Calculated properties

| compound | space group | system | functional | remark | m_e* [m_e] |
|---|---|---|---|---|---|
| Fr₆NiSi₂O₈ | No. 2 | - | r2SCAN+U | - | 1.20 |
| Li₂InGaSe₄ | No. 82 | - | r2SCAN+rVV10 | - | 0.27 |
| C₈H₁₂O₄S | No. 4 | - | r2SCAN+rVV10 | - | 6.10 |
| BaCaRuInO₆ | No. 216 | - | MVS | not the ground state | 1.62 |
| CF3I | Cmce | at 0.5 GPa | LDA | - | 6.72 |
| RbTlSnS₃ | No. 63 | - | r2SCAN+rVV10 | - | 0.59 |
| CsAgIn₂Cl₈ | No. 148 | - | r2SCAN+rVV10 | - | 0.51 |
| Pb3O4 | P42/mbc | -1.2% uniaxial strain along [110] | PBEsol | - | 0.35 |
| NaInSn₂Br₆ | No. 1 | - | r2SCAN+rVV10 | - | 0.91 |
| Hf3Pd4Bi2Sb2 | I-42m | - | r²SCAN | - | 0.25 |
| Zn3Pb5Se4Te4 | Cm | - | AM05 | - | 0.53 |
| Mg₂Pd₃O₈ | No. 12 | - | r²SCAN | - | 1.30 |
| Cs2Na2USe4 | C2/m | - | r2SCAN+rVV10 | - | 46.00 |
| Li₂CdBr₄ | No. 111 | - | PBEsol | - | 0.33 |
| Na₂MnZr₂Te₆ | No. 12 | - | r2SCAN+rVV10 | - | 0.83 |
| CaSiCl₆ | No. 225 | - | PBEsol | - | 0.45 |